DFT results

Crystal  Symmetry  Case  Theory  Result
(001)-oriented Ta5Se2 surface  I4/mmm  -  RPBE  H adsorption energy (RPBE) 0.48 eV; N adsorption energy (RPBE) 0.65 eV; RPBE adsorption energy of H relative to that of N -0.17 eV
(001)-oriented V8GaSi7As8 surface  P-4m2  slab: large  RPBE  H adsorption energy (RPBE) 0.09 eV; RPBE E_ad(OH) 0.47 eV; E_ads(H) − E_ads(OH) (RPBE) -0.37 eV
(110)-oriented ordered Cu3Sb0.5As0.5 surface  I213  -  RPBE  H adsorption energy (RPBE) 0.17 eV; RPBE E_ad(CH3) 1.09 eV; E_ads(H) − E_ads(CH3) (RPBE) -0.92 eV
LaTi2Ir2  I4/mmm  (001) surface  RPBE  H adsorption energy (RPBE) -0.643 eV
(101)-oriented Ni2Pt surface  Immm  slab: large  RPBE  H adsorption energy (RPBE) -0.30 eV; O adsorption energy (RPBE) 0.85 eV; RPBE adsorption energy of H relative to that of O -1.16 eV
(001)-oriented Y2MnCo2 surface  Immm  -  RPBE  H adsorption energy (RPBE) -0.47 eV; S adsorption energy (RPBE) -2.44 eV; RPBE adsorption energy of H relative to that of S 1.97 eV